r²SCAN run on gamma′-Fe4N (Pm-3m) finished: Vzz(N) = 0.00 ×10²¹ V/m²
HSE06+SOC run on In0.625Ga0.375As0.9375P0.0625/In0.5Al0.5As on InP(001) finished: conduction-band offset (In0.5Al0.5As minus In0.625Ga0.375As0.9375P0.0625) = 0.566 eV, valence-band offset (In0.625Ga0.375As0.9375P0.0625 minus In0.5Al0.5As) = 0.268 eV, calculated band gap of In0.625Ga0.375As0.9375P0.0625 = 0.595 eV, calculated band gap of In0.5Al0.5As = 1.43 eV
r²SCAN run on K2CeUO6 (Fm-3m) finished: energy above the ground-state hull = 32 meV atom⁻¹, cohesive energy Ec = 5.90 eV atom⁻¹, mass per unit volume = 5.68 g cm⁻³, SOC-corrected formation energy = -3.109 eV atom⁻¹
B1WC run on Ba3Bi2O5Se (P4/mmm) finished: calculated smallest direct gap = 1.066 eV
r²SCAN run on MnPtPaO6 (C2/c) finished: Vzz(Mn) = -2.47 ×10²¹ V/m², EFG asymmetry (Mn) = 0.60, Mn quadrupolar coupling constant CQ (absolute value) = 19.7 MHz, Mn NQR frequency ν_NQR (highest line) = 5.56 MHz
r2SCAN with HSE06 band edges run on SrLaGaO4 (I4mm), La vacancy (VLa), in the growth limit that most favours this defect finished: formation energy (EF = Eg/2) = 1.54 eV
r2SCAN+U+rVV10 run on Tl3PbMn2Cl9 (P-3m1) finished: spacing between the uppermost valence band and the next one of like spin = 0.30 eV
r2SCAN+rVV10 run on LaZn5(0001) [P6/mmm] on a RhF3(01-12) [R-3c] substrate (remark: this method failed a lab check: work of separation) finished: work of interfacial separation = 2.82 J/m²
r2SCAN+rVV10 and r2SCAN run on Ag3NbSe4 (P-43m) finished: elastic tensor component C11 = 51.7 GPa, elastic tensor component C12 = 11.0 GPa, elastic tensor component C44 = 6.1 GPa
r²SCAN run on Ag2GeS3 (Imm2) finished: energy above the ground-state hull = 28 meV atom⁻¹, cohesive energy Ec = 3.35 eV atom⁻¹, mass per unit volume = 4.78 g cm⁻³; vs experiment: Ag2GeS3 (orthorhombic, Cmc21): density = 4.828 g/cm³ (calculated from lattice parameters, X-ray)
GGA-PBEsol run on FePtAl2 (P4/mmm) finished: DOS near EF (about ±0.2 eV) = 0.252 states/eV per atom, average Fermi velocity = 5.107 10⁵ m/s, Voigt–Reuss–Hill shear modulus = 93.74 GPa, Young's modulus E in the Hill approximation = 243.4 GPa, stiffness matrix element C11 = 268.8 GPa, stiffness matrix element C12 = 177.4 GPa
r2SCAN+U run on Y4FeTaO10 (Pm) finished: average volume per atom = 13 Å³/atom
r2SCAN+SOC run on I-Cu2WS4 finished: Seebeck coefficient S of the undoped material at 900 K = 408 μV K⁻¹
HSE06+SOC run on Ge/Al0.75In0.25P (substrate: Ge(110)) (remark: this method failed a lab check: barrier for electrons) finished: conduction-band offset (Al0.75In0.25P minus Ge) = -0.047 eV
HSE06+SOC run on HP-KB3O5, electron transport finished: S (900 K, doping 1e+18 cm⁻³) = -583 μV K⁻¹, S (900 K, doping 1e+19 cm⁻³) = -386 μV K⁻¹, S (900 K, doping 1e+20 cm⁻³) = -198 μV K⁻¹
r2SCAN+U run on CuNi2Fe3(PO4)6 (R3) finished: net magnetic moment μ = 0.4 μ_B/atom
r²SCAN run on ordered CaSn0.75Ge0.25 (Pmm2) finished: mass per unit volume = 4.23 g cm⁻³, cohesive energy Ec = 3.48 eV atom⁻¹, total DOS at the Fermi energy = 0.38 per eV per atom
r²SCAN run on Np2Zr2O5Se2 (I4/mmm) finished: energy above the ground-state hull = 21 meV atom⁻¹, cohesive energy Ec = 6.74 eV atom⁻¹, mass per unit volume = 7.39 g cm⁻³, SOC-corrected formation energy = -3.124 eV atom⁻¹
r²SCAN run on Ag2Cr2AsS6 (C2/m) finished: mean combined spin moment of each Cr atom and the polarization it induces = 2.5 μB
r²SCAN run on Zr4IrAg (P4/mmm) finished: interband contribution to ε2 at 3 eV = 13, interband contribution to ε2 at 5 eV = 9.6
r²SCAN run on LaPd3 on β-Ga2O3(001) finished: areal energy density of the interface = -0.47 J/m²
r2SCAN+rVV10 run on Pnma NiSi(001) on P63/mmc Ti2AlC(0001) finished: work of interfacial separation = 4.34 J/m², shortest distance across the interface = 2.37 Å, junction contact potential = -0.12 eV
r²SCAN run on NaCaLaH6 (P3), at 300 kelvin finished: cutoff frequency for 50% of the phonon heat transport = 83 1/cm, cutoff frequency for 90% of the phonon heat transport = 179 1/cm
MACE-MPA-0 (machine-learned potential) run on BeCd4S5 (I-4) finished: minimum optical phonon frequency ω_min at the Γ point (imaginary modes negative) = 60.71 1/cm